Computed values

At the r²SCAN level, FeInZrSe3 (space group Cmcm) shows a Fe 3d contribution to N(E_F) in states per eV per Fe atom of 0.97, an In 5s contribution to N(E_F) in states per eV per In atom of 0.015, an In 5p contribution to N(E_F) in states per eV per In atom of 0.044, a Zr 4d contribution to N(E_F) in states per eV per Zr atom of 0.20 and a Se 4p contribution to N(E_F) in states per eV per Se atom of 0.048.